When tetragonal Nb5W2 intermetallic [I4/mmm] is calculated with PET-OMat-S (machine-learned potential), the conventional cell volume is 246.4 Å³ and the number of atoms in the cell is 14.

When hexagonal americium zinc arsenide AmZn3As3 [P63/mmc] is calculated with r2SCAN, the conventional cell volume is 303.4 Å³ and the number of formula units Z is 2.

We ran SevenNet-l3i5 (machine-learned potential) on Sc2TeS [R-3m] and found that its conventional cell volume (hexagonal axes) is 260.3 Å³ and its number of formula units Z is 3.

We ran r2SCAN on cubic palladium nickel silicide PdNiSi [F-43m] and found that its conventional cell volume is 171.1 Å³ and its number of formula units Z is 4.

When cubic cesium rubidium iron fluoride Cs2RbFeF6 [Fm-3m] is calculated with r2SCAN+U, the conventional cell volume is 786.4 Å³ and the number of formula units Z is 4.

We ran GFN1-xTB (tight binding) on orthorhombic zirconium titanium sulfide ZrTi5S8 [Cmmm] and found that its conventional cell volume is 483.7 Å³ and its number of atoms in the cell is 28.

When orthorhombic In3ICl2 [Cmcm] is calculated with r2SCAN+rVV10, the conventional cell volume (Z = 4) is 735.8 Å³ and the volume per atom is 30.66 Å³.

When cubic GeSi5N8 [F-43m] is calculated with PET-OMAD-S (machine-learned potential), the conventional cell volume (56 atoms) is 477.9 Å³ and the volume per atom is 8.534 Å³.

When orthorhombic Cs3VO2S2 [Imm2] is calculated with PBEsol, the conventional cell volume is 509.6 Å³ and the number of formula units Z is 2.

We ran HSE06 on cubic HfFeCoGa intermetallic [F-43m] and found that its conventional cell volume is 211.9 Å³ and its number of atoms in the cell is 16.

When orthorhombic K2ZnPo2 [Ibam] is calculated with r2SCAN+rVV10, the conventional cell volume is 743.4 Å³, the number of atoms in the cell is 20 and the volume per atom is 37.17 Å³.

We ran r2SCAN on tetragonal Ru2AlSn intermetallic [P4/mmm] and found that its conventional cell volume (Z = 1) is 59.32 Å³.

We ran r2SCAN+rVV10 on CaPbTe2 [P4/mmm] and found that its conventional cell volume (4 atoms) is 133.0 Å³.

When rhombohedral InPb intermetallic [R-3m] is calculated with PBE, the conventional cell volume (hexagonal axes, Z = 3) is 179.9 Å³.

When hexagonal sodium tin phosphide NaSnP [P63mc] is calculated with HSE06+D3, the conventional cell volume (6 atoms) is 142.7 Å³ and the volume per atom is 23.78 Å³.

We ran r2SCAN+rVV10 on orthorhombic CrIr5 intermetallic [Cmmm] and found that its conventional cell volume (12 atoms) is 165.6 Å³.

We ran PBE on half-Heusler TiNiGe and found that its conventional cell volume (Z = 4) is 181.8 Å³.

When rhombohedral sodium lanthanum nickel oxide NaLaNi6O8 [R-3] is calculated with PBE+U, the conventional cell volume (hexagonal axes, 48 atoms) is 563.5 Å³ and the volume per atom is 11.74 Å³.

We ran r2SCAN on La4Ni3Ir [Pmm2] and found that its conventional cell volume is 184.7 Å³ and its number of formula units Z is 1.

We ran PET-OMat-S (machine-learned potential) on cubic Li2PbIn intermetallic [Fm-3m] and found that its conventional cell volume is 336.1 Å³ and its number of atoms in the cell is 16.

We ran r2SCAN on rhombohedral Ti2NS2 [R-3m] and found that its conventional cell volume (hexagonal axes) is 226.8 Å³ and its number of formula units Z is 3.

We ran rev-vdW-DF2 on orthorhombic In2SeS [Amm2] and found that its conventional cell volume is 454.0 Å³ and its number of atoms in the cell is 16.

When hexagonal tungsten molybdenum chromium nitride W2MoCrN4 [P-62m] is calculated with PET-OMat-S (machine-learned potential), the conventional cell volume (Z = 3) is 232.9 Å³.

We ran MS-B86bl on tetragonal YbMn2Ga2 intermetallic [I4/mmm] (remark: not the ground state) and found that its conventional cell volume (Z = 2) is 179.7 Å³ and its volume per atom is 17.97 Å³.

When monoclinic Pb6S2TeSe3 [Cm] is calculated with PET-OMat-S (machine-learned potential), the conventional cell volume is 716.3 Å³ and the number of formula units Z is 2.

We ran HSE06 on triclinic aluminum tantalum vanadium oxide Al6TaV3O16 [P1] and found that its conventional cell volume is 279.8 Å³, its number of atoms in the cell is 26 and its volume per atom is 10.76 Å³.

When Na [Im-3m] is calculated with r2SCAN+D3(BJ)-ATM, the conventional cell volume (2 atoms) is 72.74 Å³ and the volume per atom is 36.37 Å³.

When trigonal V2Mn3Al intermetallic [P-3m1] is calculated with r2SCAN, the conventional cell volume is 81.24 Å³ and the number of formula units Z is 1.

We ran r2SCAN+rVV10 on rhombohedral potassium zinc antimonide K4ZnSb2 [R-3m] and found that its conventional cell volume (hexagonal axes) is 877.6 Å³ and its number of atoms in the cell is 21.

When V3Fe2SiN [Fd-3m] is calculated with r2SCAN, the conventional cell volume (Z = 16) is 1224 Å³.

We ran SevenNet-l3i5 (machine-learned potential) on Sr2GeO4 [P21/m] and found that its conventional cell volume (Z = 2) is 228.7 Å³.

When monoclinic PdIrGeSi [Pm] is calculated with PBE, the conventional cell volume (Z = 2) is 125.0 Å³.